Computed values

* Y<sub>4</sub>Cu<sub>2</sub>In<sub>5</sub> (P2/m): r2SCAN energy of formation -0.49 eV per atom
* Pd<sub>8</sub>Al<sub>2</sub>Sn (C2/m): r2SCAN energy of formation -0.61 eV per atom
* TiTaZn<sub>4</sub> (F-43m): r2SCAN energy of formation -0.17 eV per atom
* La2Pt2IBr (C2/m): vdW-DF3-opt1 energy of formation -1.54 eV per atom
* Cs<sub>2</sub>NiRhS<sub>4</sub> (P2/m), periodic 3/3 multilayer: r2SCAN+rVV10 (remark: doubtful: it includes the strain energy of another functional's geometry) energy of formation -0.84 eV per atom
* TaW5 (P-3m1): LDA energy of formation -0.07 eV per atom
* TiSn2O4 (P42/mbc): HSE06 energy of formation -2.06 eV per atom
* MgPtIn (P-62m): r2SCAN energy of formation -0.65 eV per atom
* Ba<sub>4</sub>Cu<sub>3</sub>Ge<sub>20</sub> (Pm-3n): r2SCAN+D3 energy of formation -0.33 eV per atom
* RbLaSiSe4 (P21/m): r2SCAN+rVV10 energy of formation -1.51 eV per atom
* FeCo<sub>2</sub>Pd (P3m1): r2SCAN energy of formation 0.06 eV per atom
* KTl2F7 (Cmmm): r2SCAN energy of formation -2.24 eV per atom
* V5Zn2Al (I4/mmm): optB88-vdW (remark: doubtful: it includes the strain energy of another functional's geometry) energy of formation -0.09 eV per atom
* RuV<sub>2</sub>O<sub>7</sub> (I-42d): r2SCAN+rVV10 energy of formation -2.02 eV per atom
* Mn<sub>4</sub>ZnC<sub>2</sub>P (P-6m2): r2SCAN energy of formation -0.14 eV per atom
* Rb<sub>3</sub>PuF<sub>6</sub> (P2<sub>1</sub>/c): r2SCAN energy of formation -3.40 eV per atom
* Y<sub>6</sub>As<sub>5</sub>P (C2/m): r2SCAN energy of formation -1.82 eV per atom
* Ta2CB (P-6m2): r2SCAN+D3(BJ) energy of formation -0.43 eV per atom
* ScGeSbTe<sub>4</sub> (R3m): rev-vdW-DF2 energy of formation -0.50 eV per atom
* Au8Ba2Bi3Sb (Pm): PBEsol energy of formation -0.29 eV per atom
* Mn2FeSn (P4/mmm): MACE-MPA-0 (machine-learned potential) energy of formation 0.10 eV per atom
* Ho<sub>2</sub>Mg<sub>3</sub>Ni<sub>2</sub> (Cmmm): r2SCAN energy of formation -0.29 eV per atom
* MoCrCo (Imma): r2SCAN energy of formation 0.17 eV per atom
* RuSe<sub>2</sub> (P2<sub>1</sub>/m): r2SCAN+rVV10 energy of formation -0.41 eV per atom [experimental value: RuSe2 (Pa-3): formation enthalpy -175.3 kJ/mol, or -0.60562 eV/atom (298 K)]